First-principles data

Calculations on ZrRhAu (space group I4mm) with DFT (r2SCAN) yield a unit cell volume (Z = 2) of 105.5 Å³.

With r²SCAN+rVV10, we obtain for K2LiCoBr6 (space group Fm-3m) a unit cell volume (Z = 4) of 1051 Å³.

With DFT (LDA), we obtain for BaSrSb2O4Cl2 (space group Amm2) a unit cell volume of 377.6 Å³, a number of formula units Z of 2 and a volume per atom of 18.88 Å³.

Calculations on Sr2YNi2AlO7 (space group Ima2) with r²SCAN+U yield a unit cell volume of 668.2 Å³ and a number of atoms in the cell of 52.

Calculations on Pd6Se (space group R-3m) with mBEEF yield a unit cell volume (hexagonal axes, 21 atoms) of 316.0 Å³ and a volume per atom of 15.05 Å³.

Calculations on LiNbCoAl (space group P4/nmm) with PET-OMat-S (machine-learned potential) yield a unit cell volume of 111.2 Å³, a number of formula units Z of 2 and a volume per atom of 13.90 Å³.

With DFT (r2SCAN), we obtain for Mn3CoP4 (space group Pm) a unit cell volume of 96.72 Å³ and a number of formula units Z of 1.

With hybrid DFT (HSE06), we obtain for Ba5Ti2N6 (space group P-1) a unit cell volume of 519.5 Å³, a number of atoms in the cell of 26 and a volume per atom of 19.98 Å³.